DFT (r2SCAN) gives Rb₃Ag₃Sb₂ [R3̄m, rhombohedral] a volume of 34.0 Å³/atom.